With r2SCAN, we obtain for Y4Ru3In intermetallic (space group P4/mmm) a hyperbolic bandwidth of 0.00 eV and an avg. Im ε_inter for λ from 800 to 2500 nm of 31.
With GAM, we obtain for the zirconium nickel boride ZrNi3B (space group Pm-3m) a mean atomic volume of 12.0 Å³ per atom.
With r2SCAN, we obtain for the potassium chromium hafnium sulfide KCrHfS4 (space group P2/m) a cohesive energy with SOC of 4.71 eV per atom.
Calculations on the La–vacancy complex (La_Ca–V_Ca) in α-CaF2 with HSE06 (remark: the host may rearrange around La_Ca–v_Ca(+2); a lower state of La_Ca–v_Ca(+2) may be missing; shallow levels aren't counted) yield a q_max (most positive stable charge) of 2 e.
With r2SCAN+rVV10, we obtain for Hf2S(0001) [P63/mmc] grown on ZnP2(001) [P43212] a shortest nearest-neighbour distance across the interface of 2.46 Å and an interfacial dipole of 0.406 eV.
With r2SCAN, we obtain for Ca2VN3 (space group Cmc21) (remark: has imaginary modes; without LO-TO splitting) a highest-frequency Γ mode without LO–TO splitting of 879 cm^-1.
Calculations on the rhodium indium antimonide Rh3In2Sb (space group Cmcm) with r2SCAN yield a calculated electronic band gap of 0.00 eV.
With r2SCAN, we obtain for the (10-10) surface of LaScGa2Al2 (space group P-3m1) (ending in half a plane of LaSc over GaAl) an outward displacement of the outermost La atoms relative to the slab centre of -0.20 Å and an outward displacement of the outermost Sc atoms relative to the slab centre of -0.27 Å.
Calculations on Ga replacing Cd (Ga_Cd) in ordered Cd0.25Hg0.5Zn0.25S (space group P3m1) (on 1 of 4 sublattice sites) with r2SCAN+rVV10 yield a substitution energy of 0.61 eV.
Calculations on holes in CN (space group Pnnm) with HSE06 + spin-orbit coupling yield a 600 K Seebeck coefficient when doped to 1e+18 carriers per cubic centimeter of 536 μV/K, a 600 K Seebeck coefficient when doped to 1e+19 carriers per cubic centimeter of 339 μV/K, a 600 K Seebeck coefficient when doped to 1e+20 carriers per cubic centimeter of 156 μV/K and a 600 K Seebeck coefficient when doped to 1e+21 carriers per cubic centimeter of 42 μV/K.
Calculations on holes in strontium nickel oxide SrNiO3 (space group P63mc) with r2SCAN+U + spin-orbit coupling yield a 900 K Seebeck coefficient when doped to 1e+18 carriers per cubic centimeter of 744 μV/K, a 900 K Seebeck coefficient when doped to 1e+19 carriers per cubic centimeter of 546 μV/K, a 900 K Seebeck coefficient when doped to 1e+20 carriers per cubic centimeter of 350 μV/K and a 900 K Seebeck coefficient when doped to 1e+21 carriers per cubic centimeter of 179 μV/K.
Calculations on Ta6AgAu intermetallic (space group Pm-3) with PET-MAD-S 1.6 (machine-learned potential) yield a lowest Γ-point phonon frequency excluding acoustic modes (imaginary reported as negative) of 65.82 cm^-1.
With r2SCAN+rVV10, we obtain for the cesium manganese niobium selenide Cs2MnNbSe4 (space group Fddd) a μ0M of 0.17 T.
With r2SCAN, we obtain for Zr6CBi (space group R-3) an elastic tensor component C33 of 187.1 GPa, an elastic tensor component C44 of 53.81 GPa, a Voigt-Reuss-Hill Poisson ratio ν_VRH of 0.280, a longitudinal sound velocity vl (polycrystalline) of 4.968 km s⁻¹, a transverse acoustic velocity vT in polycrystalline form of 2.748 km s⁻¹ and an elastic Debye temperature θD of 328.2 K.
Calculations on the (041) surface of TaNbB (space group Cmcm) with r2SCAN+rVV10 yield a surface formation energy of 3.18 J/m^2.
With r2SCAN, we obtain for MoRh2Al (space group I4/mmm) a net magnetic moment μ of 0.27 μB per atom.
With HSE06, we obtain for Ga2GeO5 (space group P2/m) a calculated Eg^dir of 4.31 eV.
With r2SCAN+rVV10, we obtain for the gadolinium iron indium selenide GdFeIn12Se21 (space group P1) a shear modulus of 13 GPa and an elastic modulus (E) of 35 GPa.
Calculations on the hafnium tin oxide Hf3SnO8 (space group P2) with PBE0 yield a net magnetic moment μ of 0.00 μB per atom.
With r2SCAN, we obtain for cubic Laves phase ThRu2 (111) (outermost layer half a layer of Th, subsurface Ru and, on the other side, outermost layer half a layer of Th, subsurface 3 Ru) a mean E_surf of 1.83 J/m^2 and a mean tensile surface stress averaged over in-plane directions of 2.7 N/m.
Calculations on the barium platinum oxide BaPtO3 (space group C2/m) with r2SCAN + spin-orbit coupling yield a spin splitting ΔEVB of 0.00 meV, a linear-in-k valence-band spin-splitting parameter of 0.00 eV Å, a CB spin splitting of 0.00 meV and a CB spin-splitting coefficient α of 0.00 eV Å.
With r2SCAN, we obtain for Ca5Mg intermetallic (space group Cmmm) a colour parameter L* of 90, a CIELAB red-green coordinate a* of -2, a CIELAB b* of 8 and a colour coordinate C* (CIELAB) of 8.
With HSE06, we obtain for Mg6GeO8 (space group Fm-3m) a calculated Eg^dir of 6.18 eV and a bandgap calculated with spin–orbit coupling (SOC) of 6.17 eV.
Calculations on CaLaAuCu intermetallic (space group P3m1) with HSE06 yield a lowest Γ-point phonon frequency excluding acoustic modes (imaginary reported as negative) of 54.58 cm^-1.
With r2SCAN, we obtain for Rb2HfO3 (space group Cmcm) a ⟨q_Bader⟩(Rb) of 0.84 e, a ⟨q_Bader⟩(Hf) of 2.52 e and a ⟨q_Bader⟩(O) of -1.40 e.
With r2SCAN+rVV10, we obtain for Al2SiTe (space group I-42d) an elongation of the equilibrium crystal habit of 1.08, a flatness of the Wulff construction of 1, a fraction of the Wulff shape covered by the predominant {hkl} family of 40 %, a Wulff-averaged surface energy of 0.89 J/m^2, a formation energy at a particle size of 5 nm of 0.006 eV per atom and a sphericity of the Wulff shape of 0.96.
Calculations on the praseodymium gold antimonide Pr3Au3Sb4 (space group I-43d) (T/K = 300) with r2SCAN+rVV10 yield a third- to second-order force ratio F3/F2 in percent at classical thermal displacements of 19, a percentage contribution of four-phonon processes to the scattering of heat-carrying phonons of 4 and a coherence contribution to lattice thermal conductivity in percent of 8.
Calculations on FeCo14Ir intermetallic (space group Amm2) with r2SCAN yield a μ0M of 1.88 T and a spin polarization at the Fermi level of -58 %.
With HSE06, we obtain for an O self-interstitial (O_i) in Ba2SrSeO6 (space group Fm-3m) a transition level ε(0/2−) measured from the VBM of 3.60 eV and a transition level ε(0/2−) measured down from the CBM of 0.97 eV.
With HSE06, we obtain for C12H10Cl2NNaO5 (space group P-1) a calculated electronic band gap of 2.17 eV.
With r2SCAN, we obtain for Ni2AlSi2 (space group P-3m1) a ΔEf of -0.42 eV per atom.
With r2SCAN+U+rVV10, we obtain for the francium manganese bromide Fr2MnBr4 (space group P21/m) an average electron effective mass of 0.36 mₑ.